Calculated properties

Calculations on LaBi2O4I [P4/mmm] with HSE06+D3 yield a cell volume (8 atoms) of 148.2 Å³.

With hybrid DFT (HSE06), we obtain for Sr2BC3O5N3 [R3] a conventional cell volume (hexagonal axes, Z = 9) of 1564 Å³ and a volume per atom of 12.41 Å³.

With PET-OMat-S (machine-learned potential), we obtain for CaSn2Te3 [Immm] a cell volume V of 398.3 Å³ and a number of atoms in the cell of 12.

Calculations on CdSnO3 [C2/m] with DFT (PBEsol) yield a unit-cell volume of 276.2 Å³, a number of atoms in the cell of 20 and a volume per atom of 13.81 Å³.